Simulation summary

SCAN run on Ga5PAs4 (space group I-4m2), (001) in-plane biaxial strain of +1.6% finished: calculated direct gap E_g,dir = 0.642 eV; vs lab value: unstrained GaP0.2As0.8 (alloy, F-43m): band gap = 1.65 eV (300 K, direct, electroreflectance)